DFT results

Sr2YGaS5 [Cmc21, orthorhombic] by r2SCAN meta-GGA => bulk modulus 49 GPa
ZrTa5C6 [P-3m1, trigonal] by DFT (PBEsol) => bulk modulus 325 GPa
Ba2Rh3 [P-3m1, trigonal] by DFT (PBEsol) => bulk modulus 22 GPa
BeSO4·4H2O [I-4c2, tetragonal] by r²SCAN+rVV10 => bulk modulus 37 GPa
Y3CuAl3Ge2 [P-62m, hexagonal] by DFT (PBEsol) => bulk modulus 90 GPa
CuInSiTe4 [I-4, tetragonal] by r2SCAN meta-GGA => bulk modulus 32 GPa
Sr3SiO5 [I4/mcm] by r²SCAN+rVV10 => bulk modulus 99 GPa
B4CN4 [R-3c, rhombohedral] by r2SCAN meta-GGA => bulk modulus 129 GPa
Nb6WPt [I4/mmm, tetragonal] by HSE06 hybrid DFT => bulk modulus 217 GPa
Ca4Au3 [R-3m, rhombohedral] by r2SCAN meta-GGA => bulk modulus 42 GPa
ZnIn4P4S [R3m, rhombohedral] by r²SCAN+rVV10 => bulk modulus 70 GPa
Ag2MgAlSe4 [I-4, tetragonal] by r²SCAN+rVV10 => bulk modulus 56 GPa
InTiTe2 [P-3m1, trigonal] by r²SCAN+rVV10 => bulk modulus 40 GPa
K6BaBr8 [Fm-3m, cubic] by r²SCAN+rVV10 => bulk modulus 14 GPa
Pt5Au3 [Cmmm, orthorhombic] by r2SCAN meta-GGA => bulk modulus 221 GPa
K2Na2PoTe [P4/nmm, tetragonal] by DFT-LDA => bulk modulus 21 GPa